DFT-LDA gives orthorhombic Y2SeTe2 in Amm2, #38 a cell volume V (Z = 2) of 336.5 Å³.
r2SCAN+rVV10 predicts that hexagonal NaAlS2 in P63mc, #186 has a cell volume V of 169.7 Å³, a number of formula units Z of 2 and a volume per atom of 21.21 Å³.
optB88-vdW predicts that fcc calcium has a cell volume V (4 atoms) of 161.3 Å³.
r2SCAN meta-GGA gives monoclinic ordered Ga2Se1.5Te1.5 in Cm, #8 a cell volume V (20 atoms) of 581.2 Å³.
r2SCAN meta-GGA predicts that tetragonal LiOsO2Cl2 in I-4m2, #119 has a cell volume V of 210.4 Å³ and a number of formula units Z of 2.
DFT (PBEsol) predicts that tetragonal Ta5Rh4Pt in P4/mmm, #123 has a cell volume V of 154.8 Å³ and a number of atoms in the cell of 10.
r2SCAN+rVV10 gives rhombohedral InMo3Re3Se8 in R3, #146 a cell volume V (hexagonal axes, 45 atoms) of 945.9 Å³.
PET-OMat-S+D3(BJ) (machine-learned potential) gives chalcopyrite lithium gallium telluride a cell volume V of 463.4 Å³ and a number of atoms in the cell of 16.
r2SCAN meta-GGA predicts that tetragonal CoNi3Ge2 in P4mm, #99 has a cell volume V of 71.61 Å³ and a number of atoms in the cell of 6.
MACE-MPA-0 (machine-learned potential) predicts that L12 AuPd3 in Pm-3m, #221 has a cell volume V of 64.25 Å³ and a number of formula units Z of 1.
r2SCAN meta-GGA gives delta-Ni2Al3 in P-3m1, #164 a cell volume V of 67.40 Å³, a number of atoms in the cell of 5 and a volume per atom of 13.48 Å³.
PET-OMat-S (machine-learned potential) predicts that LaCoO3 in Imma has a cell volume V of 230.7 Å³ and a number of atoms in the cell of 20.
DFT (PBEsol) gives Na2La2Se3S in Cm a cell volume V of 431.4 Å³ and a number of atoms in the cell of 16.
DFT (PBEsol) predicts that tetragonal Pt2AgHg2 in I4/mmm, #139 has a cell volume V of 174.9 Å³ and a number of atoms in the cell of 10.
WC predicts that trigonal Cs3Cl2I in P-3m1, #164 has a cell volume V (Z = 1) of 274.5 Å³.
rev-vdW-DF2 predicts that Cu2CdGeS2Se2 in Fmm2 has a cell volume V (32 atoms) of 706.1 Å³.
r2SCAN meta-GGA gives monoclinic Zr2Nb4Ge3C3 in C2/c, #15 a cell volume V (Z = 4) of 719.5 Å³.
r2SCAN meta-GGA gives orthorhombic La3CoCu2 in Pnma, #62 a cell volume V (Z = 4) of 585.1 Å³ and a volume per atom of 24.38 Å³.
r2SCAN meta-GGA gives rhombohedral Ba2LaSbO6 in R-3, #148 a cell volume V (hexagonal axes, 30 atoms) of 484.9 Å³.
PET-OMat-S (machine-learned potential) predicts that monoclinic Cs4Sb3P3 in Cm, #8 has a cell volume V of 906.9 Å³ and a number of formula units Z of 2.
DFT-LDA gives LiInW2O6 in Fm-3m a cell volume V of 471.7 Å³ and a number of atoms in the cell of 40.
AM05 gives NaCl-type zinc telluride a cell volume V of 184.8 Å³ and a number of atoms in the cell of 8.
r2SCAN meta-GGA gives hexagonal Zr6FeGe2 in P-62m, #189 a cell volume V (Z = 1) of 179.5 Å³ and a volume per atom of 19.94 Å³.
vdW-DF3-opt2 gives tetragonal PdHgIn4 in P4/mmm, #123 a cell volume V of 148.3 Å³, a number of formula units Z of 1 and a volume per atom of 24.71 Å³.